First-principles data

CsCrV2O7 [P2/c], at 600 K by r2SCAN+U => phonon frequency at 50% of cumulative κ_lat (grain size 100 nm) 86 cm-1, phonon frequency at 90% of cumulative κ_lat (grain size 100 nm) 392 cm-1
orthorhombic TiW2MoS2Se6 [Pmm2, No. 25] by SCAN+rVV10 => computed VBM–CBM gap 0.00 eV